Calculated properties

Al₂La₈Zn [Immm, orthorhombic] was studied in r2SCAN, where its unscreened plasma energy of free electrons equals 2.34 eV, its least unscreened plasma energy over polarisations equals 2.23 eV, its lowest plasmon equals 11.07 eV, its plasmonic quality −ε1/ε2 at 633 nm equals 0.54, its sunlight absorbed by an opaque piece equals 32 % and its daylight through a 10 nm film equals 20 %.

The (100) face of Al₃Pd [Pnma, orthorhombic] (10.1 Å thick layer) was studied in BEEF-vdW (remark: doubtful: the cells may differ in a second way, such as a distortion that only some of them made, so their differences needn't come from the stated change), where its work function equals 4.60 eV.

Within r²SCAN0, SnNb2O6 [C2/c] (on the r2SCAN structure) is found to have a calculated least direct gap of 3.51 eV.

Within r2SCAN, PtRhW₂ [P4/mmm, tetragonal] is found to have a mean Bader charge (W) of 0.77 e, a mean Bader charge (Rh) of -0.49 e and a mean Bader charge (Pt) of -1.04 e.

Within r2SCAN, EuTiO3Cl [C2/m] (at 300 K) is found to have a lattice thermal conductivity (a) of 3.7 W/(m K), a lattice thermal conductivity (b) of 5.5 W/(m K) and a lattice thermal conductivity (c) of 2.0 W/(m K).

Hole-type charge carriers in NaO₄TiY [Pbcm, orthorhombic] was studied in HSE06 with spin–orbit coupling, where its Seebeck coefficient at 300 K (doping 1e+18 per cm³) equals 558 μV/K, its Seebeck coefficient at 300 K (doping 1e+19 per cm³) equals 359 μV/K, its Seebeck coefficient at 300 K (doping 1e+20 per cm³) equals 160 μV/K and its Seebeck coefficient at 300 K (doping 1e+21 per cm³) equals 42 μV/K.

Within r²SCAN with HSE06 band edges, RhAs on top of β-Ga₂O₃(100) (remark: this method failed its lab check) is found to have an electron barrier of 1.23 eV and a hole barrier of 2.95 eV.

Within PET-OMat-S (machine-learned potential), L12 Pd₃V (under uniaxial strain of +1.5% in the [111] direction) (remark: not the ground state) is found to have an energy relative to the unstrained cell of 2.770 meV/atom and a uniaxial stress, positive in tension of 3.940 GPa.